Computed values

[SevenNet-0 (machine-learned potential)] YV2Ge2 (I4/mmm): volume of the unit cell = 176.0 Å³, number of atoms in the cell = 10
[r²SCAN] NaCaP (F-43m): volume of the unit cell = 308.8 Å³, number of formula units Z = 4
[r²SCAN] Li4SeO5 (I4/m): volume of the unit cell = 168.8 Å³, number of formula units Z = 2
[rVV10] tin diiodide (SnI2) (P3m1): cell volume V = 372.0 Å³, number of atoms in the cell = 9
[SevenNet-l3i5+D3(BJ) (machine-learned potential)] silicon dioxide (SiO2) (P6422): cell volume = 124.6 Å³, number of formula units Z = 3, volume per atom = 13.85 Å³
[GGA-PBEsol] Sr2HfPbO6 (Fm-3m): unit cell volume = 574.6 Å³, number of formula units Z = 4
[GGA-PBEsol] HgInPTe (R3m): unit cell volume (hexagonal axes, 12 atoms) = 354.8 Å³
[r²SCAN] Na8GdGa4AlGe6O24(BH4)2 (P-4): unit cell volume (Z = 1) = 769.0 Å³, volume per atom = 14.24 Å³